DFT results

## RbKGeSe2S (space group No. 12)
r2SCAN+rVV10 results
electron band mass: 1.00 m0

## ordered GaTe0.25Se0.25S0.5 (space group No. 1)
r2SCAN+D3(BJ) results
remark: doubtful
electron band mass: 0.29 m0

## SrZnSbI (space group No. 166)
r2SCAN+rVV10 results
electron band mass: 0.10 m0

## LaNiO2(O2) (space group P-1)
r2SCAN+U results
electron band mass: 4.00 m0

## Ru2Sb2O7 (space group No. 227)
r2SCAN results
electron band mass: 3.60 m0

## ordered PbCd2Se1.5Te1.5 (space group No. 8), P = 4.5 GPa
PBEsol results
electron band mass: 0.28 m0

## Cs2Sr2BiAs (space group P4mm)
r2SCAN+rVV10 results
electron band mass: 0.22 m0

## SrCrIrO6 (space group No. 149)
r2SCAN results
electron band mass: 3.30 m0

## C3H12AlN (space group No. 160), +3.6% (11-20) biaxial strain, out-of-plane dimension fixed
r2SCAN+D3(BJ) results
electron band mass: 1.61 m0

## NaLaTi2O6 (space group No. 123), +1% biaxial strain parallel to (100)
PBEsol results
remark: doubtful
electron band mass: 0.61 m0

## NiCdF6 (space group R-3), -2% uniaxial strain along [0001]
r2SCAN results
remark: doubtful
electron band mass: 3.98 m0

## Hf2N2Se (space group P63/mmc), +1.6% biaxial strain in the (0001) plane
MS0 results
electron band mass: 0.44 m0

## TeSe2 (space group No. 12), 2D sheet, 1-layer slab
rVV10 results
electron band mass: 0.31 m0

## Cs5AuI4 (space group No. 139)
r2SCAN results
electron band mass: 0.59 m0

## InAl4N4As (space group No. 82)
mBEEF results
electron band mass: 0.24 m0

## BaBiSe2F (space group P4/nmm), +0.5% uniaxial strain along [110]
PBEsol results
electron band mass: 0.14 m0

## Rb3CaMn2Br9 (space group No. 164)
r2SCAN+U+rVV10 results
electron band mass: 0.81 m0

## ordered Zn0.5Cd0.5SnO3 (space group No. 146)
PBEsol results
electron band mass: 0.16 m0

## Ga2AlP2Sb (space group Cm)
LDA results
electron band mass: 0.24 m0

## ordered AlSb0.125As0.875 (space group No. 216)
r2SCAN results
electron band mass: 0.29 m0

## Mg4HgZnTe6 (space group No. 156)
r2SCAN results
electron band mass: 0.13 m0

## Fe2O3 (space group Pna21)
r2SCAN+U results
electron band mass: 12.00 m0

## SrBi2TiO6 (space group R3)
PBEsol results
electron band mass: 1.66 m0

## Ag8SiSe6 argyrodite (space group No. 31)
r2SCAN results
electron band mass: 0.11 m0

## Cs2Ag2ZrS4 (space group No. 21)
r2SCAN+rVV10 results
electron band mass: 0.61 m0

## ordered Mg0.2Zn0.8S0.2Se0.8 (space group No. 160)
LDA results
electron band mass: 0.12 m0

## AcAgS2 (space group No. 113)
r2SCAN+rVV10 results
electron band mass: 0.33 m0

## Cs2RbInP2 (space group No. 72)
r2SCAN+rVV10 results
electron band mass: 0.23 m0

## PbGeTeO6 (space group No. 188)
mBJ results
electron band mass: 0.50 m0

## YAg3Se3 (space group No. 162)
r2SCAN results
electron band mass: 0.17 m0

## SrB5O7F3 (space group No. 36)
r2SCAN results
electron band mass: 0.62 m0

## K2SrSiO4 (space group No. 121)
MGGAC results
electron band mass: 0.51 m0